DFT results

compound  space group  case  observed  functional  result
monoclinic Ce2BrCl5  No. 6  -  -  r2SCAN+U  energy above the convex hull 4 meV atom⁻¹; density 4.10 g/cm^3
monoclinic SbOCl  No. 12  -  SbOCl (P21/c): density 4.36 g/cm³ (single crystal, X-ray density from cell, X-ray diffraction), formation enthalpy -374 kJ/mol (298.15 K)  r2SCAN+rVV10  energy above the convex hull 53 meV atom⁻¹; E_coh per atom 3.60 eV/atom; density 3.97 g/cm^3; E_form (SOC) -1.274 eV/atom
rhombohedral NaZn4As3  No. 166  holes  -  HSE06 + SOC  max. power factor/τ (T = 300 K) 3.9 ×10¹⁰ W/(m K² s); max. power factor/τ (T = 600 K) 13 ×10¹⁰ W/(m K² s); max. power factor/τ (T = 900 K) 26 ×10¹⁰ W/(m K² s)
Li2NiCl5  Cmcm  -  -  HSE06 hybrid DFT  calculated band gap 1.2 eV